Computed values

Formula	Symmetry	Theory	Thermal pressure at 300 K (a) [MPa/K]	Thermal pressure at 300 K (b) [MPa/K]	Thermal pressure at 300 K (c) [MPa/K]
In2TiO5	Pnma	DFT (r2SCAN)	3.1	3.6	3.6